Simulation summary

R-3m CuRhO2(10-14) on Fm-3m Mg2Ge(110)
functional: r²SCAN+rVV10
minimum interfacial distance: 1.92 Å

P63/mmc PtSb(10-10) on Cm AlGa3N4(010) [wurtzite (11-20)]
functional: r²SCAN+rVV10
minimum interfacial distance: 2.19 Å
interface dipole potential: 0.124 eV

film of Pm(0001) on Cu2ZnGeSe4(101)
functional: r²SCAN+rVV10
minimum interfacial distance: 2.80 Å
interface dipole potential: -1.53 eV

film of Ag(111) on Ca2Ge(100)
functional: r²SCAN+rVV10
minimum interfacial distance: 2.69 Å
interface dipole potential: 2.28 eV

film of HoHg(111) on BeO(10-10)
functional: r²SCAN+rVV10
minimum interfacial distance: 2.32 Å
interface dipole potential: -0.241 eV

Pm-3m ScAl3(111) on P63/mmc MoSe2(0001)
functional: r²SCAN+rVV10
minimum interfacial distance: 2.78 Å
interface dipole potential: -0.12 eV

film of monoclinic MoO2(10-1) on Bi2Te3(0001)
functional: r²SCAN+rVV10
minimum interfacial distance: 3.28 Å

P63/mmc Ti(10-10) on P63mc MgTe(10-10)
functional: r²SCAN+rVV10
minimum interfacial distance: 2.67 Å
interface dipole potential: -0.0224 eV

film of GdSb(100) on MgSe(100)
functional: r²SCAN+rVV10
minimum interfacial distance: 3.13 Å
interface dipole potential: 0.24 eV

film of YIr2(111) on InSe(0001) [P63/mmc]
functional: r²SCAN+rVV10
minimum interfacial distance: 2.41 Å
interface dipole potential: -1.24 eV

P4/mmm MnPt(101) on Pnnm OsAs2(010)
functional: r²SCAN+rVV10
minimum interfacial distance: 2.34 Å
interface dipole potential: 0.34 eV

film of cubic TaN(100) on hexagonal BN(0001), coincidence cell 2
functional: r²SCAN+rVV10
minimum interfacial distance: 3.05 Å
interface dipole potential: 0.733 eV

film of YB2(10-11) on BeSe(100)
functional: r²SCAN+rVV10
minimum interfacial distance: 1.83 Å
interface dipole potential: -1.18 eV

film of BaSe3(100) on B(10-11)
functional: r²SCAN+rVV10
minimum interfacial distance: 2.07 Å
interface dipole potential: -0.316 eV

I4/mmm PbF4(001) on F-43m InP(100)
functional: r²SCAN+rVV10
minimum interfacial distance: 1.72 Å

film of ZnSe(100) on GaP(100), coincidence cell 2
functional: r²SCAN+rVV10
minimum distance across the interface: 2.30 Å

film of ZrSi2(010) on NaMgF3(010)
functional: r²SCAN+rVV10
minimum interfacial distance: 2.31 Å
interface dipole potential: 2.84 eV

film of AlAsO4(0001) on WS2(0001)
functional: r²SCAN+rVV10
minimum interfacial distance: 2.67 Å

film of LiZn(111) on WO3(001)
functional: r²SCAN+rVV10
minimum interfacial distance: 1.87 Å
interface dipole potential: -3.10 eV

film of TiSb2(101) on AlGaAs2(112) [zincblende (110)]
functional: r²SCAN+rVV10
minimum interfacial distance: 2.60 Å
interface dipole potential: -0.38 eV

Pm-3m BaNbO3(110) on I-42d CuAlSe2(101)
functional: r²SCAN+rVV10
minimum interfacial distance: 1.76 Å
interface dipole potential: -1.52 eV

film of SiO2(101) [I-42d] on AlTaO4(010)
functional: r²SCAN+rVV10
minimum interfacial distance: 1.65 Å

film of Pt(100) on SrO(100)
functional: r²SCAN+rVV10
minimum interfacial distance: 2.07 Å
interface dipole potential: 3.10 eV

film of ZrTe3(001) on Zn2SnO4(001) [spinel (100)]
functional: r²SCAN+rVV10
minimum interfacial distance: 2.80 Å
interface dipole potential: -0.474 eV